Task: estimate the DFT (r2SCAN) result for Fe2CuGa (#123).
Answer: width of hyperbolic range 0.00 eV and mean interband ε2 from 800 to 2500 nm 28

Q: What does r²SCAN+rVV10 give for ordered Sn0.75Ge0.25S (#6)?
A: The mean electron effective mass is 0.33 m_e.

Q: What does SOGGA11 give for Ni3Ga (#139) (-1.5% [110] uniaxial strain) (remark: doubtful: the average over energy may be far from the value at the Fermi level itself, and can even change the other way)?
A: The density of states within about 0.2 eV of the Fermi level is 1.556 states/eV per atom.

Q: What does DFT (r2SCAN) give for VCuSb (I4/mmm)?
A: The colour CIELAB (L*) is 74, the colour CIELAB (a*) is 2, the colour CIELAB (b*) is -3 and the colour CIELAB (C*) is 3.

Task: estimate the r²SCAN+SOC result for electron carriers in Rb6Si2O7 (#14).
Answer: Seebeck coefficient at 600 K (doping 1e+18 per cm³) -477 μV/K, Seebeck coefficient at 600 K (doping 1e+19 per cm³) -282 μV/K and Seebeck coefficient at 600 K (doping 1e+20 per cm³) -112 μV/K

Q: What does r²SCAN+rVV10 give for InAlS2 (C2/m)?
A: The elastic constant (C46) is -1.1 GPa.

Task: estimate the r²SCAN with HSE06 band edges result for TaIr on GaAs(110) (remark: this method failed its lab check).
Answer: electron barrier 0.56 eV and hole barrier 0.66 eV

Task: estimate the r²SCAN+rVV10 with HSE06 band edges result for P on In's site in zinc-blende InP (F-43m) (in the growth that favours it most).
Answer: formation energy with Fermi level in mid gap 1.65 eV

Q: What does r²SCAN with HSE06 band edges give for Be on B's site in cubic BAs (F-43m)?
A: The transition level above valence band (0/-1) is 0.07 eV and the transition level below conduction band (0/-1) is 1.76 eV.

Q: What does r²SCAN+U give for Cs2LiPuI5 (Cmc21)?
A: The site moments (Pu) is 5.67 μB.

Task: estimate the DFT (r2SCAN) result for BaMnAgAs2 (I-4m2).
Answer: site moments (Mn) 4.04 μB and site moments (As) -0.13 μB

Q: What does r²SCAN+SOC give for holes in ErPdP (Pnma) (remark: The undoped crystal's own electrons and holes change the coefficient by 10 μV/K or more up to 10¹⁹ per cm³ at 300 K, up to 10²⁰ at 600 K and up to 10²⁰ at 900 K, and the second set's often at heavier doping and lower temperature too. Those values, of which some even have their sign reversed, hang on the overlap, and on giving electrons and holes the same relaxation time. r2SCAN can close a real gap. In the DFT code and without spin-orbit coupling, HSE06 gives these bands no gap)?
A: The Seebeck coefficient at 600 K (doping 1e+18 per cm³) is -26 μV/K, the Seebeck coefficient at 600 K (doping 1e+19 per cm³) is -14 μV/K, the Seebeck coefficient at 600 K (doping 1e+20 per cm³) is 58 μV/K and the Seebeck coefficient at 600 K (doping 1e+21 per cm³) is 26 μV/K.